DFT results

With r2SCAN+rVV10 shifted to the HSE06 gap, we obtain for C15H10BrClO3 (P-1, #2) a refractive index at long wavelengths of 1.79, an electronic permittivity of 3.21, a refractive index at 589 nm of 1.84, a birefringence at long wavelengths of 0.302, a birefringence at 589 nm of 0.348 and a Abbe number of 21.
With r2SCAN+rVV10 with HSE06 band edges, we obtain for a ScOBr/PdS2 van der Waals heterostructure an electron barrier from the lower sheet into the upper of 0.729 eV.
With r2SCAN+rVV10, we obtain for Sn (100)/polar orthorhombic hafnia-type ZrO2 (110) a spacing of 2.43 Å.
Calculations on the PbHfO3/Sr0.5Pb0.5HfO3 heterojunction on SrZrO3(001) with a dielectric-dependent hybrid+SOC yield a hole barrier from the first layer into the second of 0.050 eV, a computed first layer's gap of 3.497 eV and a computed second layer's gap of 4.297 eV.
Calculations on a K_Ba center in Sn2Ba3O7 (I4/mmm, #139) (site 4e at 0 0 0.19) with r2SCAN with HSE06 band edges (remark: further charges may be stable) yield an emission width at 300 K (electron capture at charge 0) of 0.55 eV.
With r²SCAN, we obtain for RhOsGdSi2 (I-4m2, #119) a plasma frequency of 4.27 eV, a rms Fermi velocity of 6.08 ×10⁵ m/s, a resistivity times mean free path of 17.2 ×10⁻¹⁶ Ω m², a lowest plasma frequency of 3.73 eV, a highest plasma frequency of 5.17 eV and a resistivity times mean free path along best axis of 11.7 ×10⁻¹⁶ Ω m².
With r²SCAN, we obtain for La2Ca3Si4 (P21/c, #14) an elastic constant (C44) of 47.4 GPa, an elastic constant (C55) of 48.8 GPa, an elastic constant (C66) of 49.9 GPa, an elastic constant (C15) of -9.9 GPa, an elastic constant (C25) of -0.6 GPa and an elastic constant (C35) of -11.7 GPa.
Experimentally, GaMnNi2 (Fm-3m) has a saturation moment per atom of 1 μB (bulk samples). With optB86b-vdW, we obtain for austenitic GaMnNi2 a magnetic moment of 1.01 μB per atom.